First-principles data

According to HSE, trigonal BiGaV$_{2}$O$_{8}$ [P$\bar{3}$m1, trigonal] has a computed minimum direct energy gap of 4.14 eV, a computed band gap with SOC of 3.32 eV and a computed minimum direct band gap with spin-orbit coupling of 3.48 eV.